LaPtAuIn₂ [P4/nmm] was studied in DFT (r2SCAN), where its unit-cell volume equals 234.8 Å³ and its number of atoms in the cell equals 10. La₂RuAu₃Al₄ [P4̄m2] was studied in DFT (r2SCAN), where its unit-cell volume equals 201.4 Å³ and its number of formula units Z equals 1. Within MACE-MPA-0 (machine-learned potential), Sn₅S₂Se₃ [C2/m] is found to have a unit-cell volume of 533.5 Å³ and a number of formula units Z of 2. P₂Se₂S [C2] was studied in r²SCAN+rVV10, where its unit-cell volume equals 506.4 Å³ and its number of atoms in the cell equals 20. RuRh5AsP2 [Imm2] was studied in DFT (r2SCAN), where its unit-cell volume equals 259.6 Å³ and its number of formula units Z equals 2. HCdOF [Pnma] was studied in AM05, where its unit-cell volume (16 atoms) equals 194.5 Å³ and its volume per atom equals 12.16 Å³. KMn₄AsS₃ [P4/mmm] was studied in DFT (r2SCAN), where its unit-cell volume equals 449.6 Å³ and its number of atoms in the cell equals 18. CuAu-ordered GaInP₂ [P4̄m2] was studied in GFN1-xTB (tight binding), where its unit-cell volume equals 96.25 Å³, its number of atoms in the cell equals 4 and its volume per atom equals 24.06 Å³. Within rev-vdW-DF2, WMo3Te8 [Pm] is found to have a unit-cell volume (12 atoms) of 323.1 Å³. Mg₃Mn₂Cr₂Se₇ [C2/m] was studied in r²SCAN+rVV10, where its unit-cell volume (28 atoms) equals 550.5 Å³. Within PET-OMat-S (machine-learned potential), CaNi₂Si [R3̄m] is found to have a unit-cell volume (hexagonal axes, Z = 3) of 203.5 Å³. Within r²SCAN+rVV10, CeUH₂Cl₄ [P6̄m2] is found to have a unit-cell volume (Z = 1) of 173.3 Å³.